Simulation summary

DD-r2SCANH run on CsBH2F2 [Imm2] finished: calculated E_g = 9.6 eV
r2SCAN+rVV10 run on InAuRbCl6 [C2] finished: enthalpy of formation = -1.3 eV per atom
r2SCAN+rVV10 run on C9H3Cl3N4O5 [P21] finished: mean atoms-in-molecules (AIM) charge on C = 0.39 e, mean atoms-in-molecules (AIM) charge on H = 0.16 e, mean atoms-in-molecules (AIM) charge on O = -0.53 e, mean atoms-in-molecules (AIM) charge on N = -0.24 e, mean atoms-in-molecules (AIM) charge on Cl = -0.12 e
r2SCAN with HSE06 band edges run on KZr(HPO4)(PO4) [P2/c], Ba on K's site, site 2e at 0 0.02 0.25 (remark: further charges may be stable) finished: (+1/0) level relative to the valence band maximum = 4.85 eV, (+1/0) level's depth below the conduction band minimum = 1.33 eV
r2SCAN meta-GGA run on Mg3TiTa3N8 [R-3m] finished: hyperbolic bandwidth = 0.00 eV, mean interband ε″ (800–2500 nm) = 1.4
r2SCAN meta-GGA run on Ag4In [I4/m] finished: ħω_p (intraband, unscreened) = 8.38 eV, −ε′/ε″ (633 nm) = 2.0, solar absorptance of an opaque sample = 17 %, T_vis of a 10 nm film = 37 %, hyperbolic bandwidth = 0.00 eV, mean interband ε″ (800–2500 nm) = 23
r2SCAN+rVV10 with HSE06 band edges run on GaCuLa2Se5 [Cmc21], vacant Cu site finished: (0/−1) level relative to the valence band maximum = 0.03 eV, (0/−1) level's depth below the conduction band minimum = 1.37 eV
r2SCAN meta-GGA run on Al3B2P3As2 [R3m], (0001)-plane biaxial strain: -0.75% finished: lowest ω_opt(Γ) (< 0 if imaginary) = 69.31 1/cm
HSE06 hybrid DFT run on CdZnO2 [Pmn21] finished: calculated E_g = 1.5 eV
r2SCAN meta-GGA run on AgBS2 [P21] (remark: signs depend on the cell's orientation) finished: NLO coefficient d23 = 47.4 pm/V, NLO coefficient d22 = -11.1 pm/V, NLO coefficient d16 = 6.83 pm/V, NLO coefficient d14 = 0.68 pm/V
r2SCAN+rVV10 shifted to the HSE06 gap run on C9H13N5S2 [P-1] finished: direct absorption onset at α = 1 μm⁻¹ = 3.91 eV, calculated E_onset − E_g = 0.06 eV, direct absorption onset at α = 10 μm⁻¹ = 3.99 eV, direct contribution to the absorption coefficient at 589 nm = 0.00 per μm, ideal solar conversion efficiency of a 0.5 micron thick PV cell without phonon-assisted absorption = 0.1 %
r2SCAN meta-GGA run on Ru3Si [P4/mmm] finished: unscreened plasma frequency = 5.86 eV, rms electron group velocity at E_F = 5.28 ×10⁵ m/s, ρλ = 8.35 ×10⁻¹⁶ Ω m², min. plasma freq. = 4.93 eV, maximum plasma frequency = 6.28 eV, ρ × λ (best axis) = 7.36 ×10⁻¹⁶ Ω m²
r2SCAN+U+rVV10 run on K3Mn2Br5Cl2 [I4/mmm] finished: basal-plane hole effective mass = 5.1 m0, effective mass of holes in the c direction = 6.7 m0
r2SCAN with spin–orbit coupling run on InF2 [C2/c], holes finished: Seebeck coefficient at 600 K and a carrier concentration of 1e+18 cm⁻³ = 648 uV/K, Seebeck coefficient at 600 K and a carrier concentration of 1e+19 cm⁻³ = 450 uV/K, Seebeck coefficient at 600 K and a carrier concentration of 1e+20 cm⁻³ = 255 uV/K, Seebeck coefficient at 600 K and a carrier concentration of 1e+21 cm⁻³ = 78 uV/K
r2SCANh run on Cr7GdN16 [P-6m2] finished: density = 5.53 g cm⁻³
HSE06 hybrid DFT run on GaAgMgCa [F-43m] finished: calculated E_g = 0.0 eV
r2SCAN meta-GGA run on NiCo [Pnma] finished: enthalpy of formation = 0.0 eV per atom
DFT-LDA run on ZrAgKF6 [P312] finished: average ε_∞ = 2.195, long-wavelength index of refraction (isotropic average) = 1.482, double refraction (n_e − n_o) = -0.087
DFT (PBEsol) run on Ti2PSe2 [R-3m] finished: volume = 18 A^3/atom
r2SCAN+rVV10 run on monoclinic Cr5Te8 finished: volume = 25 A^3/atom
r2SCAN with independent particles and HSE06's gap run on B1 lithium chloride, structure from r2SCAN relaxation finished: high-frequency dielectric constant = 2.93; vs measured: electronic permittivity = 2.75 (NaCl structure, 290 K)
r2SCAN meta-GGA run on Fr2RaZn3F12 [R-3m] finished: unsigned quadrupole coupling constant (QCC) of Zn = 6.46 MHz, frequency of the uppermost Zn NQR line = 1.76 MHz
r2SCAN with spin–orbit coupling run on Ga3CuAs2Se2 [P-4m2], holes (remark: The undoped crystal's own electrons and holes change the coefficient by 10 μV/K or more up to 10¹⁹ per cm³ at 600 K and up to 10²⁰ at 900 K, and the second set's often at heavier doping and lower temperature too. Those values, of which some even have their sign reversed, hang on the gap, and on giving electrons and holes the same relaxation time. r2SCAN usually makes a gap too narrow. HSE06 gives these bands a gap of 0.91 eV) finished: Seebeck coefficient at 900 K and a carrier concentration of 1e+18 cm⁻³ = -134 uV/K, Seebeck coefficient at 900 K and a carrier concentration of 1e+19 cm⁻³ = 50 uV/K, Seebeck coefficient at 900 K and a carrier concentration of 1e+20 cm⁻³ = 302 uV/K, Seebeck coefficient at 900 K and a carrier concentration of 1e+21 cm⁻³ = 146 uV/K
r2SCAN with spin–orbit coupling run on AlSiSe [R-3m] finished: Seebeck coefficient S_a of the undoped material at 900 K = -341 uV/K, thermopower S (undoped, c direction, 900 K) = 357 uV/K
HSE06 hybrid DFT run on SrPt4As6 [C2/c] finished: calculated minimum direct energy gap = 0.51 eV, calculated band gap including spin-orbit coupling = 0.50 eV, calculated SOC-corrected minimum direct gap = 0.57 eV
r2SCAN meta-GGA run on Ti0.5Cr1.5GeC [P63/mmc], random alloy finished: ΔE_mix = 5.0 meV per atom, regular solution parameter Ω = 0.053 eV per shared site, density = 6.35 g cm⁻³, relative volume of mixing ΔV_mix/V_Vegard = -0.5 %
r2SCAN meta-GGA run on CuZrGeAs [P4/nmm] finished: mean force-constant self-term for Zr = 169 N/m, mean force-constant self-term for Cu = 74 N/m, mean force-constant self-term for Ge = 137 N/m, mean force-constant self-term for As = 156 N/m
HSE06+D3 run on Mo2SiSe4S2 [P-3m1] finished: volume = 18 A^3/atom
r2SCAN meta-GGA run on Ta6Ba3Si4O26(10-10) surface [P-62m], 2 O termination above Ba, from the bulk band edges finished: VBM depth below vacuum = 7.7 eV
r2SCAN+rVV10 run on Rb2TaSeCl5 [I4mm] finished: electron effective mass = 1.90 m0
r2SCAN meta-GGA run on CsCl-type RhY finished: shear modulus μ = 35 GPa, E = 96 GPa
r2SCAN meta-GGA run on GaSr3HO4 [I4/mcm] finished: in-plane electron effective mass m*_ab = 2.0 m0, electron mass parallel to the c-axis = 0.63 m0